compound & space group & functional & mean interband ε2 from 800 to 2500 nm \\
\hline
In₃IrNi₂Y₃ & P6̄2m, #189 & r2SCAN & 34 \\
Ni₃P₂Sc & C2/m, #12 & r2SCAN & 34 \\
AlBaGe & P6₃/mmc, #194 & r2SCAN & 7.1 \\
LiO₆Pb₂Pd & P2₁/c, #14 & r2SCAN & 4.5 \\
YZn₁₇Zr & R3m, #160 & r2SCAN & 44 \\
Hf4GaC2P & P-6m2 & r2SCAN & 17 \\
B₄Nb₃V₃ & Amm2, #38 & r2SCAN & 40 \\
B₄FeIr₂Rh₂Y₂ & Fmmm, #69 & r2SCAN & 25 \\
SbSi₂Ti₅ & I4/mcm, #140 & r2SCAN & 31 \\
NbZn₂Zr₃ & P4/mmm, #123 & r2SCAN & 34 \\
Ag4AuZn & Amm2 & r2SCAN & 37 \\
B₂Mg₂Rh₅Sn & P4/mbm, #127 & r2SCAN & 34 \\
La2Pd4Cu3 & Cmce & r2SCAN & 30 \\
Ag₂GaPd₃ & Cmmm, #65 & r2SCAN & 28 \\
Au₅CuMg₂ & Pbam, #55 & r2SCAN & 29 \\
IrGa2 & Cmcm & r2SCAN & 12 \\
Ba2Pd3 & Cmce & r2SCAN & 17 \\
CaPt₃Y₂ & P4/mmm, #123 & r2SCAN & 12 \\
HfRhSi₂ & Pnma, #62 & r2SCAN & 23 \\
La2YRhAl3Si2 & Amm2 & r2SCAN & 19 \\
Pt₂RhSi & Fmmm, #69 & r2SCAN & 40 \\
HfPd₆Ta & P6₃/mmc, #194 & r2SCAN & 19 \\
InRu₅Si₂Y₂ & P4/mbm, #127 & r2SCAN & 22 \\
La₅S₄Sb & Immm, #71 & r²SCAN+rVV10 & 8.1 \\
Y6Sn2BiSe3 & C2/m & r²SCAN+rVV10 & 9.1 \\
STb & Fm3̄m, #225 & r2SCAN & 1.7 \\
AuPaRu₂ & P4/mmm, #123 & r2SCAN & 28 \\
CoDyIn₅ & P4/mmm, #123 & r2SCAN & 30 \\
BiCa₂LaN & P4/mmm, #123 & r²SCAN+rVV10 & 8.5 \\
Au₂BiPd₃ & P3̄m1, #164 & r2SCAN & 32 \\
AlGaY₄Zn₂ & R3̄m, #166 & r2SCAN & 20 \\
B₄C₄Ta₇ & Immm, #71 & r2SCAN & 29 \\